First-principles data

We ran r2SCAN+D4 on the (01-11) surface of hexagonal Sb2Te (P-3m1) and found that its surface energy γ is 0.43 J/m². When the Nb6I13F(111) surface (#41) is calculated with r2SCAN+rVV10, the surface energy γ is 0.17 J/m². When the (111) surface of Ga7AlSb8 (F-43m) is calculated with r2SCAN+rVV10 (remark: may be polar), the surface energy γ is 0.91 J/m². We ran r2SCAN on the (001) surface of Ni5AlSe (P4/mmm) (no spin) and found that its surface energy γ is 0.61 J/m². When the Co5NiAl6(100) surface (#10) (18.0 Å film) is calculated with SG4 (remark: doubtful: it includes the strain energy of another functional's geometry), the surface energy γ is 2.33 J/m². We ran r2SCAN+rVV10 on the Be2Hf(11-20) surface (#191) (3.8 Å film) (remark: doubtful: it includes the strain energy of another functional's geometry) and found that its surface energy γ is 2.72 J/m². When the CsGaO2(100) surface (#227) is calculated with r2SCAN (remark: perhaps lowered by a distortion), the surface energy γ is 0.78 J/m². We ran r2SCAN on the Mn2Co4SiAs(011) surface (#11) and found that its surface energy γ is 0.97 J/m².